First-principles data

trigonal CaAgMnCl6 (No. 163) by HSE06 => calculated bandgap Eg for a single spin orientation 4.88 eV
low-temperature LaIr2Si2, (103) surface plane, Ir-terminated, with Si beneath by r2SCAN => surface formation energy 1.56 J/m²
In2TeS (Pmn21), +2.4% uniaxial strain along [001], other dimensions held by r2SCAN (remark: doubtful: the k-points may have missed a band edge, or a crossing of bands) => calculated E_gap 0.88 eV
MgZn2S2Se (I-4m2) by LDA (remark: without LO-TO splitting) => highest phonon wavenumber at q = 0 (without LO–TO splitting) 382 1/cm
cubic GaI (No. 225) by r2SCAN+D4 => heat of formation -0.27 eV atom⁻¹
tetragonal TiSn2O4 (No. 135), carriers: holes by HSE06 => HSE06 hole effective mass along the lightest direction 1.26 m_0, HSE06-calculated hole mass mh along the highest-mass direction 1.52 m_0, assured hole density-of-states effective mass (HSE06) 3.03 m_0, valence band complexity factor Nv*K* from HSE06 3.4, assured valence-band Fermi surface complexity factor Nv*K* from HSE06 3.4, minimum same-k energy spacing between the topmost valence band and the next near the valence band maximum in HSE06 0.00 eV
SrIr2Ga5 (Immm), 193Ir Mössbauer spectrum by r2SCAN => Ir isomer shift relative to Ir metal 0.59 mm/s
Zr4InO2Se (P-6m2) by PBEsol => intrinsic resistivity at 300 K 119.1 uOhm cm
tetragonal Ag2GaGeTe4 (No. 82), neutral Ge-on-Ag antisite defect (site 1 of 2), 32-atom host supercell, chemical potentials taken from the elemental phases by r2SCAN+SOC (remark: doubtful: it includes the strain energy of another functional's geometry) => energy of formation 1.42 eV
Zn2SiO4-II, substitutional Pt impurity at the Si site, 1 of 4 replaced by LDA => net spin magnetization integrated over the cell 2 μ_B, maximum atom-resolved spin moment 0.912 μ_B
monoclinic Ba6IrAu (No. 12) by r2SCAN+rVV10 => exfoliation energy 35.0 meV Å⁻², layer exfoliation energy (ΔE_exf) 256 meV/atom, monolayer density of states at the Fermi level 0.87 per eV per atom, Φ_monolayer 2.31 eV, vertical distance between the top and bottom atoms of a layer 4.20 Å
cubic NbCr4Ga (No. 216) by r2SCAN (remark: metallic, and in good metals electrons carry most of the heat) => B/G ratio 2.30, longitudinal sound velocity vL 6.70 km/s, transverse acoustic velocity 3.51 km/s, average sound velocity 3.93 km/s, Debye temperature 496 K, minimum lattice contribution to the thermal conductivity 1.4 W/m-K
monoclinic Li2PbRh2O6 (No. 12) by r2SCAN => electron effective mass along an axis tilted 7 degrees from [10−1] 0.79 m_0, electron effective mass along b 0.80 m_0, electron effective mass along an axis tilted 11 degrees from [101] 1.1 m_0
film of a-Y0.7La0.3O0.91N0.39 on GaN by r2SCAN (remark: a learned potential made the glass) => dielectric film density 5.126 g/cc, ε∞ of the gate dielectric 4.713
orthorhombic Ba2PtAu (No. 38), at a pressure of 1.5 GPa by HSE06 => electronic DOS in a window of about ±0.2 eV centered on the Fermi energy 0.490 states/eV per atom, average Fermi velocity 5.511 10⁵ m/s
orthorhombic Rb2VCl6 (No. 71) by r2SCAN+U+rVV10 shifted to the HSE06 gap => refractive index na at 589 nm 2.04, refractive index at 589 nm for light polarized along b 2.00, nc(589 nm) 1.96